DFT results

r2SCAN+rVV10 predicts that CaCl2-type CaBr2 (Pnnm, No. 58) (at 300 K) has a median mean free path (MFP) of heat-conducting phonons of 6.8 nm, a median velocity of the phonons responsible for heat conduction of 1.6 km s⁻¹ and a median relaxation time τ of the heat carriers of 4.4 ps. r²SCAN predicts that beta-CuB4O7 (at 300 K) has a median mean free path (MFP) of heat-conducting phonons of 130 nm, a median velocity of the phonons responsible for heat conduction of 5.3 km s⁻¹ and a median relaxation time τ of the heat carriers of 23 ps. r²SCAN predicts that Sr2YTaO6 (P21/c) (at 600 K) has a median mean free path (MFP) of heat-conducting phonons of 11 nm, a median velocity of the phonons responsible for heat conduction of 2.8 km s⁻¹ and a median relaxation time τ of the heat carriers of 3.4 ps. r²SCAN predicts that Mn2Co21B6 (Fm-3m, No. 225) (at 300 K) has a median mean free path (MFP) of heat-conducting phonons of 24 nm, a median velocity of the phonons responsible for heat conduction of 3.1 km s⁻¹ and a median relaxation time τ of the heat carriers of 8.2 ps. r²SCAN predicts that PtP2O6 (Pmna, No. 53) (at 600 K) has a median mean free path (MFP) of heat-conducting phonons of 28 nm, a median velocity of the phonons responsible for heat conduction of 2.6 km s⁻¹ and a median relaxation time τ of the heat carriers of 11 ps. r²SCAN gives ZnIrSbO6 (P4_2nm, No. 102) (at 300 K) a median mean free path (MFP) of heat-conducting phonons of 75 nm, a median velocity of the phonons responsible for heat conduction of 3.3 km s⁻¹ and a median relaxation time τ of the heat carriers of 18 ps. r²SCAN predicts that InSiO3 (P-31m, No. 162) (at 300 K) has a median mean free path (MFP) of heat-conducting phonons of 300 nm, a median velocity of the phonons responsible for heat conduction of 3.7 km s⁻¹ and a median relaxation time τ of the heat carriers of 59 ps. r²SCAN gives monoclinic Gd2MoO6 (at 600 K) a median mean free path (MFP) of heat-conducting phonons of 9.6 nm, a median velocity of the phonons responsible for heat conduction of 2.5 km s⁻¹ and a median relaxation time τ of the heat carriers of 3.6 ps. r²SCAN predicts that HfZrO4 (I41/a) (at 300 K) has a median mean free path (MFP) of heat-conducting phonons of 1.4 nm, a median velocity of the phonons responsible for heat conduction of 3.5 km s⁻¹ and a median relaxation time τ of the heat carriers of 0.34 ps. r2SCAN+rVV10 predicts that Ba4ZrAs4 (P4_2/nmc, No. 137) (at 300 K) has a median mean free path (MFP) of heat-conducting phonons of 30 nm, a median velocity of the phonons responsible for heat conduction of 1.7 km s⁻¹ and a median relaxation time τ of the heat carriers of 14 ps. r²SCAN gives Na2CaV4O12 (P4/nbm, No. 125) (at 300 K) a median mean free path (MFP) of heat-conducting phonons of 12 nm, a median velocity of the phonons responsible for heat conduction of 2.7 km s⁻¹ and a median relaxation time τ of the heat carriers of 4.5 ps. r2SCAN+U gives MnF2 (Pa-3, No. 205) (at 300 K) a median mean free path (MFP) of heat-conducting phonons of 5.0 nm, a median velocity of the phonons responsible for heat conduction of 2.5 km s⁻¹ and a median relaxation time τ of the heat carriers of 2.0 ps.